DFT results

YMnNiGe2 (I-4m2) was studied in r2SCAN, where its magnetic moment on the yttrium atom equals 0.04 μB, its magnetic moment on the manganese atom equals 3.53 μB, its magnetic moment on the nickel atom equals 0.40 μB and its magnetic moment on the germanium atom equals -0.04 μB.

the Ni-Pd-Cu compound Ni2Pd3Cu3 (Immm) was studied in r2SCAN, where its magnetic moment on the nickel atom equals 0.84 μB.